Simulation summary

Task: estimate the PBEsol+DMFT result for Ni3Pd3InSn [Pm, monoclinic] ((010)-plane biaxial strain: -1%).
Answer: maximum PM-phase persistent d-shell moment 0.253 μ_B, maximum short-time (τ = 0) d-shell moment 1.003 μ_B and quasiparticle mass renormalization 1.799